Calculated properties

## beta-Ga₂O₃, substitutional zinc on the gallium site neighboring an interstitial hydrogen atom
HSE results
total spin moment for q = +1: 1 μ_B
total spin moment for q = 0: 0 μ_B

## rutile TiO₂ (P4₂/mnm, #136), substitutional fluorine on the oxygen site neighboring a titanium-site vacancy
HSE results
remark: sensitive to the host's soft mode; the host may rearrange around F_O–v_Ti(+1); F_O–v_Ti can rearrange into a lower defect
total spin moment for q = +1: 2 μ_B

## m-HfO₂, substitutional sulfur on the oxygen site neighboring substitutional tin on the hafnium site
HSE results
remark: S_O–Sn_Hf(+8) has rearranged away from the named sites; the host may rearrange around S_O–Sn_Hf(+8); S_O–Sn_Hf(+8) may not be converged; a level of S_O–Sn_Hf may be missing
total spin moment for q = +8: 0 μ_B

## baddeleyite (ZrO₂), substitutional chlorine on the oxygen site neighboring substitutional fluorine on the oxygen site
HSE results
total spin moment for q = +4: 0 μ_B
total spin moment for q = +2: 0 μ_B
total spin moment for q = +1: 1 μ_B
total spin moment for q = 0: 0 μ_B
total spin moment for q = -2: 0 μ_B

## zinc blende Si₀.₅Ge₀.₅ (F4̄3m, #216), silicon-site vacancy neighboring an interstitial fluorine atom, long-range-ordered alloy
HSE results
remark: v_Si–F_i(0) can rearrange into a lower defect
total spin moment for q = 0: 1 μ_B

## corundum (Al₂O₃), substitutional lithium on the aluminum site
HSE results
total spin moment for q = 0: 0 μ_B
total spin moment for q = -1: 1 μ_B
total spin moment for q = -2: 0 μ_B

## wurtzite AlN (P63mc), B on Al's site next to B on Al's site
HSE results
total spin moment for q = +1: 1 μ_B
total spin moment for q = 0: 0 μ_B

## rutile GeO₂ (P4₂/mnm, #136), substitutional antimony on the germanium site neighboring an interstitial hydrogen atom
HSE results
total spin moment for q = +2: 0 μ_B

## 3C-SiC (F4̄3m, #216), substitutional oxygen on the carbon site neighboring substitutional phosphorus on the silicon site
HSE results
total spin moment for q = +3: 0 μ_B
total spin moment for q = +2: 1 μ_B
total spin moment for q = +1: 0 μ_B

## beta-Si₃N₄ (P6₃/m, #176), substitutional hafnium on the silicon site neighboring substitutional magnesium on the silicon site
HSE results
remark: the host may rearrange around Hf_Si–Mg_Si(+1)
total spin moment for q = +1: 1 μ_B

## bixbyite In₂O₃, substitutional carbon on the oxygen site neighboring an oxygen-site vacancy
HSE results
remark: C_O–v_O(+6) may not be converged
total spin moment for q = +6: 0 μ_B